| formula | space group | method | result |
|---|---|---|---|
| CsBi2F7 | R-3m | DFT-r2SCAN | unit cell volume (hexagonal axes) 555.0 Å³; number of formula units Z 3 |
| cubic NaLaZr2O6 | Fm-3m | DFT-r2SCAN | unit cell volume (40 atoms) 559.6 Å³ |
| hexagonal LiF | P63/mmc | r2SCAN+rVV10 | unit cell volume 36.84 Å³; number of formula units Z 2; volume per atom 9.210 Å³ |
| AuMg2GaO4 | I-42m | MACE-MPA-0 (machine-learned potential) | unit cell volume 212.4 Å³; number of formula units Z 2 |